Simulation summary

crystal  space group  system  theory  cleavage energy Ecl [J/m²]
barium diselenite (BaSe2O5)  No. 15  2D sheet, 1-layer slab  rVV10  0.43